Computed values

When ZnIn₂Te₄ (P4̄2m) is calculated with r2SCAN and r2SCAN+rVV10, the ordinary index of refraction no (E ⊥ c) is 2.961 and the index of refraction for c-polarized light is 2.980.
We ran r2SCAN meta-GGA on a substitutionally disordered alloy of LuScSi₂O₇ (C2/m) and found that its average lutetium–oxygen nearest-neighbour (NN) separation is 2.21 angstrom and its average scandium–oxygen nearest-neighbour (NN) separation is 2.14 angstrom.